ZrAuBr6 (space group P-1) was studied in HSE06+D3(BJ), where its lowest zone-center optical phonon frequency (negative if imaginary) equals 38.60 1/cm.